DFT results

Ag8GeS6 (Pna21); DFT-HSE06; unit cell volume (Z = 4) 1238 Å³
hcp iridium (P6_3/mmc, No. 194); DFT-PBE; unit cell volume (2 atoms) 28.89 Å³